DFT results

LiTe2Cl3 (space group C2/m) was studied in r2SCAN+D4, where its ΔE_f equals -0.95 eV atom⁻¹.